According to PET-MAD-S 1.6 (machine-learned potential), SnSi<sub>5</sub>Ge<sub>6</sub> in Pm has a unit-cell volume of 270.0 Å³ and a number of formula units Z of 1.